crystal; symmetry; measured; functional; result
rock-salt KBr; Fm-3m; band gap = 7.6 eV; GGA-PBEsol; theoretical bandgap 4.33 eV
tetragonal In8Sn; I4/mmm; -; r²SCAN; "shear modulus of elasticity 5.5 GPa; elastic modulus (E) 15.9 GPa; Poisson ratio 0.44; calculated density 7.25 g/cc; inverse volume compressibility 42.8 GPa; universal anisotropy index A^U 12"